Calculated properties

Formula & Space group & Case & lab value & Functional & Remark & Result \\
\hline
PtLi$_{2}$O$_{2}$ & #71 & - & - & DFT (PBEsol) & - & lowest q = 0 optical phonon frequency ν$_{opt}$ (minus sign if imaginary) 149.4 cm-1; directionally averaged lattice thermal conductivity κ$_{L}$ at 300 K 11.80 W/m·K; mean κ$_{lat}$ of the monoisotopic crystal at T = 300 K 11.90 W/m·K \\
MgCuBaSe$_{3}$ & #63 & - & - & r2SCAN meta-GGA & - & magnitude of the Cu quadrupole coupling constant 7.98 MHz; Cu NQR frequency ν$_{NQR}$ (highest line) 4.48 MHz; Mg-site V$_{zz}$ -0.15 ×10²¹ V/m²; EFG asymmetry parameter η at the Mg site 0.10; magnitude of the Mg quadrupole coupling constant 0.714 MHz; Mg NQR frequency ν$_{NQR}$ (highest line) 0.214 MHz \\
BiOF & P21/c & - & - & r2SCAN meta-GGA & - & average QTAIM atomic volume of Bi 19.0 Å3; average QTAIM atomic volume of O 16.5 Å3; average QTAIM atomic volume of F 14.8 Å3 \\
double perovskite TaScBa$_{2}$O$_{6}$ & - & point defect $\mathrm{H_{i}}$ & - & HSE06 hybrid DFT & - & E(+1/−1) - E$_{VBM}$ 4.18 eV; E$_{CBM}$ - E(+1/−1) 0.48 eV \\
YFe2GaC & Cmcm & - & - & r2SCAN meta-GGA & - & Y-site V$_{zz}$ 4.95 ×10²¹ V/m²; EFG asymmetry parameter η at the Y site 0.09; Fe-site V$_{zz}$ 3.86 ×10²¹ V/m²; EFG asymmetry parameter η at the Fe site 0.94; Ga-site V$_{zz}$ 6.62 ×10²¹ V/m²; EFG asymmetry parameter η at the Ga site 0.77 \\
(21-30)-oriented AlFe$_{3}$Sc$_{2}$ surface & #194 & - & - & r2SCAN meta-GGA & - & surface energy 2.00 J/m² \\
wakefieldite (VYO$_{4}$) & - & - & band gap = 3.8 eV & HSE06 hybrid DFT & - & computed band-gap energy 4.44 eV \\
La2Ni3PtGa4 & P-4m2 & - & - & r2SCAN meta-GGA & - & La 5d PDOS at E$_{F}$ (states/eV/La atom) 0.81; La 4f PDOS at E$_{F}$ (states/eV/La atom) 0.091; Ni 3d PDOS at E$_{F}$ (states/eV/Ni atom) 0.54; Pt 5d PDOS at E$_{F}$ (states/eV/Pt atom) 0.26; Ga 4s PDOS at E$_{F}$ (states/eV/Ga atom) 0.051; Ga 4p PDOS at E$_{F}$ (states/eV/Ga atom) 0.58 \\
SnNiHf half-Heusler & - & - & - & r2SCAN meta-GGA & - & computed smallest direct gap 1.41 eV \\
Au$_{7}$Sb$_{3}$ & #71 & - & - & r2SCAN meta-GGA & - & 44 component of the elastic stiffness tensor in Voigt notation 6.5 GPa; 55 component of the elastic stiffness tensor in Voigt notation 64.5 GPa; 66 component of the elastic stiffness tensor in Voigt notation 5.3 GPa \\
LaB$_{2}$O$_{4}$F & #61 & - & - & r2SCAN meta-GGA & - & La root mean square displacement (1D RMSD) at 0 K 0.034 Å; B root mean square displacement (1D RMSD) at 0 K 0.055 Å; O root mean square displacement (1D RMSD) at 0 K 0.063 Å; F root mean square displacement (1D RMSD) at 0 K 0.067 Å \\
BiMgCa$_{2}$Sb & #36 & - & - & r²SCAN + SOC & The undoped crystal's own electrons and holes change the coefficient by 10 μV/K or more up to 10¹⁹ per cm³ at 600 K and up to 10¹⁹ at 900 K, and the second set's often at heavier doping and lower temperature too. Those values hang on the gap, and on giving electrons and holes the same relaxation time. r2SCAN usually makes a gap too narrow. HSE06 gives these bands a gap of 0.35 eV & thermoelectric power of the undoped crystal parallel to the a axis at 300 K -395 μV K⁻¹; thermoelectric power of the undoped crystal parallel to the a axis at 600 K -263 μV K⁻¹; thermoelectric power of the undoped crystal parallel to the a axis at 900 K -208 μV K⁻¹; b-axis Seebeck coefficient α$_{b}$ (undoped, T = 300 K) 279 μV K⁻¹; b-axis Seebeck coefficient α$_{b}$ (undoped, T = 600 K) 160 μV K⁻¹; b-axis Seebeck coefficient α$_{b}$ (undoped, T = 900 K) 134 μV K⁻¹ \\
Pd$_{4}$Rh$_{2}$La$_{2}$B & #123 & point defect $\mathrm{V_{Rh}}^{0}$, 36-atom simulation cell, with respect to the elemental phases & - & PET-MAD-S 1.6 (machine-learned potential) & - & ΔE$_{f}$ 1.62 eV \\
tetragonal Sn (100) on top of cubic CsAu (110) & - & - & - & r²SCAN+rVV10 & - & shortest nearest-neighbour distance across the interface 2.76 Å; dipole potential step across the interface 1.53 eV \\
Sc2TiC2 & P-3m1 & - & - & r2SCAN meta-GGA & - & volume per atom 14.5 Å3/atom \\
monoclinic GeAs & #12 & conduction-band electrons & - & HSE06 + SOC & - & max. power factor/τ (Seebeck magnitude ≥ 100 μV/K, T = 600 K) 55 ×10¹⁰ W/(m K² s) \\
Au$_{2}$NaRb$_{3}$P$_{2}$ & #6 & - & - & r²SCAN+rVV10 shifted to the HSE06 gap & - & computed absorption onset relative to the band gap 0.27 eV; E$_{onset}$ (direct absorption, α = 10/μm) 2.17 eV; coefficient of direct absorption for 589 nm light 6.6 per μm; photovoltaic efficiency limit of a 0.5 μm film from direct optical transitions 25.2 % \\
CsC$_{4}$O$_{3}$SF$_{9}$ & #4 & - & - & HSE06 hybrid DFT & - & computed energy band gap of an isolated layer 7.58 eV \\
spinel Sc$_{2}$MgS$_{4}$ & - & point defect $\mathrm{V_{Mg}}^{0}$, Mg-rich & - & r2SCAN meta-GGA & - & E$_{f}$ (unrelaxed) 6.23 eV; change in net magnetic moment 0.0 Bohr magnetons \\
Ba2Cu5Ga4 & Fmmm & - & - & r2SCAN meta-GGA & - & imaginary dielectric function ε$_{2}$ (interband only) at 0.5 eV 39; imaginary dielectric function ε$_{2}$ (interband only) at 0.75 eV 24; imaginary dielectric function ε$_{2}$ (interband only) at 1 eV 26; imaginary dielectric function ε$_{2}$ (interband only) at 1.25 eV 26; imaginary dielectric function ε$_{2}$ (interband only) at 1.5 eV 23; imaginary dielectric function ε$_{2}$ (interband only) at 2 eV 17 \\
Al$_{4}$InP$_{3}$As$_{2}$ & #44 & -1.2% biaxial strain parallel to (001) & - & GFN1-xTB (tight binding) & without LO-TO splitting & highest optical phonon frequency at Γ 420 cm-1 \\
ordered Hf$_{0.5}$Ti$_{1.5}$Ru & #123 & - & - & r2SCAN meta-GGA & - & Hf 5d PDOS at E$_{F}$ (states/eV/Hf atom) 0.76; Ti 3d PDOS at E$_{F}$ (states/eV/Ti atom) 0.71; Ru 4d PDOS at E$_{F}$ (states/eV/Ru atom) 0.18 \\
WNb$_{2}$CN$_{2}$ & #38 & - & - & r2SCAN meta-GGA & - & maximum distance from C to its first-shell neighbors 2.237 Å \\
Ag$_{6}$Sc$_{5}$Ca & #71 & - & - & r2SCAN meta-GGA & - & per-atom electron population of the occupied Sc(3d) states 1.9; barycentre of the filled part of the Sc 3d band referenced to the Fermi energy -1.68 eV; per-atom electron population of the occupied Ag(4d) states 9.8; barycentre of the filled part of the Ag 4d band referenced to the Fermi energy -5.31 eV \\